First-principles data

Crystal & Method & Interfacial work of separation [J m⁻²] & Shortest interatomic distance across the interface [angstrom] & Dipole potential step across the interface [eV] \\
\hline
Cmcm Ca3VN3(001) on R-3m RbLuO2(10-11) & r2SCAN+rVV10 & 0.807 & 2.32 & 3.70 \\